Simulation summary

Crystal, Symmetry, Method, Δn at 589 nm (for hν < direct Eg), Refractive index n at 589 nm (below the direct band gap)
LiGe2N3, Imm2, "r²SCAN+rVV10 with independent particles and HSE06's gap, at 589 nm", 0.016, 2.20
tetragonal Al2Sr3O6, I4/mmm, "r²SCAN with independent particles and HSE06's gap, at 589 nm", 0.026, 1.82
BaTeO3, P21/m, "r²SCAN with independent particles and HSE06's gap, at 589 nm", 0.170, 1.99
trigonal Hg6PF9Te4, P3m1, "r²SCAN with independent particles and HSE06's gap, at 589 nm", 0.012, 2.45
hexagonal C3N4, P-6m2, "r²SCAN+rVV10 with independent particles and HSE06's gap, at 589 nm", 0.749, 2.09
KMoSbO6, Ima2, "r²SCAN with independent particles and HSE06's gap, at 589 nm", 0.048, 2.01
monoclinic WSnO4, P21/c, "r²SCAN with independent particles and HSE06's gap, at 589 nm", 0.179, 2.46
TiSnOF4, P4, "r²SCAN with independent particles and HSE06's gap, at 589 nm", 0.225, 1.80
Zn3Mo4S8Cl6, P312, "r²SCAN+rVV10 with independent particles and HSE06's gap, at 589 nm", 0.981, 3.14
monoclinic Sr2P2Se6, P21/c, "r²SCAN with independent particles and HSE06's gap, at 589 nm", 0.093, 2.55